Formula, Symmetry, System, Theory, Change in volume [%]
WFe3Si2, P4/mmm, under 6 GPa pressure, DFT (r2SCAN), -1.941
MoB, I41/amd, at 6 GPa, DFT (r2SCAN), -1.769